DFT results

Task: estimate the r2SCAN+rVV10 result for Sr2MgP2 (Ibam).
Answer: energy above hull 25 meV/atom, cohesive energy 3.77 eV/atom and density 3.30 g/cm³

Q: What does r²SCAN give for A-site-ordered spinel Cr₄GaLiS₈?
A: The energy above hull is 0.0 meV/atom, the cohesive energy is 4.11 eV/atom and the density is 3.57 g/cm³.

Task: estimate the r2SCAN+rVV10 result for orthorhombic BaCl₂ (Pnma).
Answer: energy above hull 0.0 meV/atom, cohesive energy 4.65 eV/atom and density 3.99 g/cm³
Experimentally, BaCl2 (Pnma) has a cohesive energy of 1282 kJ/mol (298 K, standard enthalpy of atomisation) and a density of 3.9 g/cm³ (298 K).

Task: estimate the r2SCAN+rVV10 result for C₈H₁₆Br₂CuN₈O₂ (P2₁/c).
Answer: energy above hull 323 meV/atom, cohesive energy 4.18 eV/atom and density 2.09 g/cm³

Q: What does r2SCAN+U give for W₂MnLa₂Ra₂O₁₂ (R3̄m)?
A: The energy above hull is 35 meV/atom and the density is 8.35 g/cm³.

Q: What does r2SCAN+rVV10 give for ScBr₃ (R3̄)?
A: The energy above hull is 0.0 meV/atom, the cohesive energy is 4.12 eV/atom and the density is 3.95 g/cm³.
Experiment gives ScBr3 (R-3) a cohesive energy of 3.68 eV per atom (heats of formation) and a density of 3.914 g/cm³.

Task: estimate the r²SCAN result for Cd₂K₃SbO₆ (C2/m).
Answer: energy above hull 0.0 meV/atom, cohesive energy 3.64 eV/atom, density 5.28 g/cm³ and formation energy with spin-orbit coupling -1.612 eV/atom

Task: estimate the r²SCAN result for Cs2HfF6 (P-3m1).
Answer: energy above hull 0.0 meV/atom, cohesive energy 5.16 eV/atom, density 5.28 g/cm³ and formation energy with spin-orbit coupling -3.717 eV/atom